Ca2Pd (space group P-62m) was studied in r2SCAN, where its L* (CIELAB colour) equals 82, its CIE a* equals 0.00, its CIELAB yellow-blue coordinate b* equals 13 and its colour coordinate C* (CIELAB) equals 13. Within LDA, MnCo2PdNi4 (space group P-4m2) is found to have a density of states within about 0.2 eV of the Fermi energy of 1.589 states/eV per atom, a spin polarization ratio near the Fermi energy of -24.88 % and a largest local magnetic moment (spin contribution) of 2.508 μB. BaLaAuS3 (space group Pnma) was studied in r²SCAN+rVV10, where its E above hull equals 40 meV/atom, its cohesive energy (E_coh) equals 5.13 eV/atom, its ρ equals 6.31 g/cc and its energy of formation including the spin-orbit interaction equals -1.879 eV/atom. MnCr2S4 (space group C2/m) was studied in r2SCAN, where its average Mn Bader charge equals 1.29 e, its average Cr Bader charge equals 1.40 e and its average S Bader charge equals -1.02 e.